First-principles data

When free carriers (electrons) in MgHg<sub>2</sub>S<sub>3</sub> [Cmc2<sub>1</sub>] is calculated with HSE06 with spin–orbit coupling, the highest power factor over relaxation time (300 K) is 1.7 ×10¹⁰ W/(m K² s), the highest power factor over relaxation time (600 K) is 4.6 ×10¹⁰ W/(m K² s) and the highest power factor over relaxation time (900 K) is 8.2 ×10¹⁰ W/(m K² s).

When holes in ScTaO4 [Pnc2] is calculated with r2SCAN with spin–orbit coupling, the highest power factor over relaxation time (300 K) is 16 ×10¹⁰ W/(m K² s), the highest power factor over relaxation time (600 K) is 28 ×10¹⁰ W/(m K² s) and the highest power factor over relaxation time (900 K) is 33 ×10¹⁰ W/(m K² s).

When valence-band holes in HfZrO<sub>4</sub> [P-1] is calculated with HSE06 with spin–orbit coupling, the highest power factor over relaxation time (300 K) is 15 ×10¹⁰ W/(m K² s), the highest power factor over relaxation time (600 K) is 28 ×10¹⁰ W/(m K² s) and the highest power factor over relaxation time (900 K) is 40 ×10¹⁰ W/(m K² s).

We ran r2SCAN with spin–orbit coupling on valence-band holes in Bi<sub>3</sub>O<sub>4</sub>F [P2/c] and found that its highest power factor over relaxation time (300 K) is 6.9 ×10¹⁰ W/(m K² s), its highest power factor over relaxation time (600 K) is 13 ×10¹⁰ W/(m K² s) and its highest power factor over relaxation time (900 K) is 17 ×10¹⁰ W/(m K² s).

We ran r2SCAN with spin–orbit coupling on valence-band holes in Ca<sub>4</sub>Mg<sub>4</sub>Fe<sub>3</sub>H<sub>22</sub> [P-43m] (remark: The holes are so heavy that they may hop rather than move in bands, which the calculation assumes) and found that its highest power factor over relaxation time (300 K) is 8.4 ×10¹⁰ W/(m K² s), its highest power factor over relaxation time (600 K) is 10 ×10¹⁰ W/(m K² s) and its highest power factor over relaxation time (900 K) is 12 ×10¹⁰ W/(m K² s).

When valence-band holes in SrTiF<sub>6</sub> [Fm-3m] is calculated with HSE06 with spin–orbit coupling (remark: The holes are so heavy that they may hop rather than move in bands, which the calculation assumes), the highest power factor over relaxation time (300 K) is 21 ×10¹⁰ W/(m K² s), the highest power factor over relaxation time (600 K) is 21 ×10¹⁰ W/(m K² s) and the highest power factor over relaxation time (900 K) is 19 ×10¹⁰ W/(m K² s).

When free carriers (electrons) in Ba<sub>2</sub>ZrTaS<sub>6</sub> [P2<sub>1</sub>/c] is calculated with HSE06 with spin–orbit coupling, the highest power factor over relaxation time (300 K) is 1.9 ×10¹⁰ W/(m K² s), the highest power factor over relaxation time (600 K) is 7.3 ×10¹⁰ W/(m K² s) and the highest power factor over relaxation time (900 K) is 15 ×10¹⁰ W/(m K² s).

We ran r2SCAN with spin–orbit coupling on valence-band holes in beta-Ca<sub>3</sub>N<sub>2</sub> (remark: The undoped crystal's own electrons and holes change the coefficient by 10 μV/K or more up to 10¹⁸ per cm³ at 900 K, and the second set's often at heavier doping and lower temperature too. Those values hang on the gap, and on giving electrons and holes the same relaxation time. r2SCAN usually makes a gap too narrow. HSE06 gives these bands a gap of 1.72 eV) and found that its highest power factor over relaxation time (300 K) is 29 ×10¹⁰ W/(m K² s), its highest power factor over relaxation time (600 K) is 43 ×10¹⁰ W/(m K² s) and its highest power factor over relaxation time (900 K) is 44 ×10¹⁰ W/(m K² s).

When valence-band holes in rock-salt GeSe [Fm-3m] is calculated with r2SCAN with spin–orbit coupling (remark: The undoped crystal's own electrons and holes change the coefficient by 10 μV/K or more up to 10¹⁸ per cm³ at 300 K, up to 10¹⁹ at 600 K and up to 10¹⁹ at 900 K, and the second set's often at heavier doping and lower temperature too. Those values hang on the gap, and on giving electrons and holes the same relaxation time. r2SCAN usually makes a gap too narrow. HSE06 gives these bands a gap of 0.14 eV), the highest power factor over relaxation time (with a coefficient of at least 100 microvolt per K, 300 K) is 3.1 ×10¹⁰ W/(m K² s).

When valence-band holes in KPb<sub>2</sub>Br<sub>5</sub> [I4/mcm] is calculated with r2SCAN with spin–orbit coupling, the highest power factor over relaxation time (300 K) is 18 ×10¹⁰ W/(m K² s), the highest power factor over relaxation time (600 K) is 28 ×10¹⁰ W/(m K² s) and the highest power factor over relaxation time (900 K) is 30 ×10¹⁰ W/(m K² s).

We ran HSE06 with spin–orbit coupling on holes in PbSe [P63mc] and found that its highest power factor over relaxation time (300 K) is 5.1 ×10¹⁰ W/(m K² s), its highest power factor over relaxation time (600 K) is 18 ×10¹⁰ W/(m K² s) and its highest power factor over relaxation time (900 K) is 35 ×10¹⁰ W/(m K² s).

When electrons in zinc-blende MgSe [F-43m] is calculated with HSE06 with spin–orbit coupling, the highest power factor over relaxation time (300 K) is 1.9 ×10¹⁰ W/(m K² s), the highest power factor over relaxation time (600 K) is 5.1 ×10¹⁰ W/(m K² s) and the highest power factor over relaxation time (900 K) is 12 ×10¹⁰ W/(m K² s).

When free carriers (electrons) in Sb<sub>2</sub>Se<sub>2</sub>S [R-3m] is calculated with HSE06 with spin–orbit coupling, the highest power factor over relaxation time (300 K) is 1.8 ×10¹⁰ W/(m K² s) and the highest power factor over relaxation time (600 K) is 6.4 ×10¹⁰ W/(m K² s).

When electrons in Zn4(P2S6)3 [C2/m] is calculated with HSE06 with spin–orbit coupling, the highest power factor over relaxation time (300 K) is 6.8 ×10¹⁰ W/(m K² s), the highest power factor over relaxation time (600 K) is 7.0 ×10¹⁰ W/(m K² s) and the highest power factor over relaxation time (900 K) is 5.9 ×10¹⁰ W/(m K² s).

When free carriers (electrons) in Ba<sub>2</sub>HfO<sub>4</sub> [Pbam] is calculated with r2SCAN with spin–orbit coupling, the highest power factor over relaxation time (300 K) is 3.9 ×10¹⁰ W/(m K² s), the highest power factor over relaxation time (600 K) is 11 ×10¹⁰ W/(m K² s) and the highest power factor over relaxation time (900 K) is 20 ×10¹⁰ W/(m K² s).

We ran r2SCAN with spin–orbit coupling on valence-band holes in Na<sub>2</sub>Mg<sub>2</sub>FeH<sub>8</sub> [Pbam] (remark: The holes are so heavy that they may hop rather than move in bands, which the calculation assumes) and found that its highest power factor over relaxation time (300 K) is 5.2 ×10¹⁰ W/(m K² s), its highest power factor over relaxation time (600 K) is 6.4 ×10¹⁰ W/(m K² s) and its highest power factor over relaxation time (900 K) is 7.8 ×10¹⁰ W/(m K² s).